Calculated properties

SevenNet-0 (machine-learned potential) gives PbTe2 [I4/mcm] (remark: without LO-TO splitting) a highest optical phonon frequency at Γ of 169 cm^-1.